DFT results

| compound | symmetry | method | net moment [μB/formula unit] |
|---|---|---|---|
| LaTa2Sb(PO4)4(SO4)2 | P1 | HSE06 | 0.00 |